Computed values

1. La4Bi3Te (I4/mmm): mBEEF (remark: doubtful: it includes the strain energy of another functional's geometry) heat of formation -1.4 eV/atom
2. Mn3(AsO4)2 (P21/c): r²SCAN+U heat of formation -1.8 eV/atom; vs measured: Mn3(AsO4)2 (phase not stated): formation enthalpy -2366.3 kJ/mol (single crystal, 298.15 K)
3. SrCaNiGa (R3m): r²SCAN+rVV10 heat of formation -0.3 eV/atom
4. YbZn11 (I41/amd): r2SCAN heat of formation -0.2 eV/atom
5. ErZn11Al (C2/m): r2SCAN heat of formation -0.2 eV/atom
6. Y4Al (I4/m): r2SCAN heat of formation -0.2 eV/atom
7. BiZn2SbO6 (R3): r2SCAN heat of formation -1.5 eV/atom
8. ZrCuAg (P-6m2): r2SCAN heat of formation -0.1 eV/atom
9. K3GaH2F4 (C2/m): PET-MAD-S 1.6 (machine-learned potential) heat of formation -2.1 eV/atom
10. La2RuIrP2O2 (P-4m2): r2SCAN heat of formation -2.3 eV/atom
11. U2RhTl8 (P4/mmm): PBEsol heat of formation 0.3 eV/atom
12. TiSi2C3 (P3m1): LDA (remark: doubtful: it includes the strain energy of another functional's geometry) heat of formation -0.1 eV/atom
13. LiY(BH4)4 (lithium yttrium borohydride) (P-42m): r²SCAN+rVV10 heat of formation -0.3 eV/atom
14. Zr4C2AsSe (P-6m2): PET-MAD-S 1.6 (machine-learned potential) heat of formation -1.3 eV/atom
15. CsLiZnSe2 (I-4m2): r2SCAN heat of formation -1.3 eV/atom
16. WInO4 (C2/m): SOGGA heat of formation -1.9 eV/atom
17. Zn4SSe2Te (I-42m): r²SCAN+rVV10+SOC heat of formation -0.8 eV/atom
18. Ba5Hf12N18 (P-31m): r2SCAN heat of formation -1.7 eV/atom
19. K3CeBi2Se6 (C2/m): r²SCAN+rVV10 heat of formation -1.3 eV/atom
20. LaYCu2Ge2 (P-3m1): rev-vdW-DF2 (remark: doubtful: it includes the strain energy of another functional's geometry) heat of formation -0.7 eV/atom
21. InAs (indium(III) arsenide) (I4/m): TM (remark: doubtful: it includes the strain energy of another functional's geometry) heat of formation 0.1 eV/atom; vs measured: InAs (F-43m): formation enthalpy -0.304 eV/atom (298 K)
22. Mg3CuZn2 (P4/mmm): r2SCAN heat of formation -0.1 eV/atom
23. Ag2CdCl5 (Cmcm): r²SCAN+rVV10 heat of formation -0.9 eV/atom
24. Ga6SeTe8 (P3m1): rev-vdW-DF2 heat of formation -0.2 eV/atom
25. MgHfN2 (I41/amd): r2SCAN heat of formation -1.7 eV/atom
26. C10H14O5 (P-1): r²SCAN+rVV10 heat of formation -0.4 eV/atom
27. B3NPAs (Cm): PBEsol heat of formation -0.1 eV/atom
28. Sr3MoTe5 (I4/mcm): r2SCAN heat of formation -1.1 eV/atom
29. TiWO5 (Pnma): r²SCANh heat of formation -2.7 eV/atom
30. Pb7Bi4Se13 (C2/m): r²SCAN+rVV10 heat of formation -0.6 eV/atom
31. Pb2Zn2SSe3 (R3m): MACE-MPA-0 (machine-learned potential) heat of formation -0.5 eV/atom
32. Rb2BaAu4 (Immm): r2SCAN heat of formation -0.5 eV/atom